First-principles data

| compound | symmetry | method | remark | result |
|---|---|---|---|---|
| cubic La₄Mg₆IrSn₆ | Im3̄m, no. 229 | r2SCAN | - | magnetic moment 0.00 μB per formula unit |
| Sr2LaTa3O11 | Immm | r2SCAN | - | magnetic moment per formula unit 0.00 μB |
| monoclinic Mn₂Fe₂Pt₄Ni₅ | Cm, no. 8 | SOGGA | another spin order may be lower | total magnetic moment 17.34 μB per formula unit |
| tetragonal TbNi₄P₂ | P4₂/mnm, no. 136 | r2SCAN | 4f moments left out | total spin moment 0.00 μB/formula unit |
| SrBeF4 | I41/a | r2SCAN | - | net magnetic moment 0.00 μB per formula unit |
| In4AlN5 | Cmc21 | r2SCAN+rVV10 | - | net magnetic moment 0.00 μB/formula unit |
| monoclinic Sr₂ScNpO₆ | P2₁/c, no. 14 | r2SCAN | - | total magnetic moment per formula unit 0.00 μB |
| orthorhombic Ba₃Gd₂P₄S₁₆ | Pbcn, no. 60 | revPBE+D3 | in its own antiferromagnetic order | net magnetic moment 0.00 μB per formula unit |
| tetragonal VMnNi₂ | I4/mmm, no. 139 | r2SCAN | - | net moment per formula unit 0.00 μB |
| orthorhombic bromine monofluoride | Cmc2₁, no. 36 | r2SCAN+rVV10 | - | net magnetic moment 0.00 μB/formula unit |
| hexagonal BaCu₃Te₃ | P6₃/m, no. 176 | r2SCAN | - | total magnetic moment 0.00 μB/formula unit |
| triclinic C₂₀H₂₈CoN₄O₁₂ | P1̄, no. 2 | r2SCAN+rVV10 | - | total magnetic moment per formula unit 3.00 μB |
| cubic rhodium disulfide | Pa3̄, no. 205 | PBEsol | - | total spin moment 0.00 μB per formula unit |
| monoclinic Si₂(CN₂)N₂ | C2, no. 5 | r2SCAN+rVV10 | - | total spin moment 0.00 μB/formula unit |
| tetragonal ThSbTe | I4/mmm, no. 139 | r2SCAN+rVV10 | - | net moment per formula unit 0.00 μB |
| Cu3Hg2S2Cl3 | C2/m | r2SCAN+rVV10 | - | net moment 0.00 μB/formula unit |